LDA run on BaSr₃O₄ (Pm3̄m) finished: conventional cell volume = 139.3 Å³, number of formula units Z = 1
r²SCAN run on AgAuTe4 (P2/c) finished: conventional cell volume (12 atoms) = 353.0 Å³
r²SCAN+rVV10 run on Cu3VS3 (C2/m) finished: conventional cell volume = 432.6 Å³, number of formula units Z = 4
MACE-MPA-0 (machine-learned potential) run on dicobalt silicide (Pnma) finished: conventional cell volume = 127.4 Å³, number of atoms in the cell = 12